Calculated properties

Within HSE06 hybrid DFT, CaAg2La (Fm-3m, cubic) is found to have a cell volume V (16 atoms) of 434.1 Å³.

Ti4SiN2 (Cmcm, orthorhombic) was studied in DFT-LDA, where its cell volume V equals 323.4 Å³ and its number of atoms in the cell equals 28.

Within r2SCAN meta-GGA, BaW6N9 (P-62m, hexagonal) is found to have a unit cell volume of 207.0 Å³ and a number of atoms in the cell of 16.

Within MACE-MPA-0 (machine-learned potential), Ba3CdSn4O12 (Pmm2, orthorhombic) is found to have a conventional cell volume (Z = 1) of 284.8 Å³.